{"compound": "SrAl₂Te₂Se₂", "space_group": "Cccm", "system": "600 K", "method": "r2SCAN+rVV10", "median group speed of heat-carrying modes in the direction of best heat conduction [km/s]": 1.5, "median relaxation time of heat-carrying phonons along the highest-κ direction [ps]": 2.2}